{"compound": "ScHf5N5", "space_group": "C2/m", "method": "DFT-r2SCAN", "width of hyperbolic range [eV]": 0.00, "mean interband ε2 from 800 to 2500 nm": 33}
{"compound": "Ag2YSbS4", "space_group": "P2/m", "system": "holes", "method": "r2SCAN with spin–orbit coupling", "remark": "The undoped crystal's own electrons and holes change the coefficient by 10 μV/K or more up to 10¹⁸ per cm³ at 600 K and up to 10¹⁹ at 900 K, and the second set's often at heavier doping and lower temperature too. Those values hang on the gap, and on giving electrons and holes the same relaxation time. r2SCAN usually makes a gap too narrow. HSE06 gives these bands a gap of 0.79 eV", "highest power factor over relaxation time (300 K) [×10¹⁰ W/(m K² s)]": 22, "highest power factor over relaxation time (600 K) [×10¹⁰ W/(m K² s)]": 59, "highest power factor over relaxation time (900 K) [×10¹⁰ W/(m K² s)]": 89}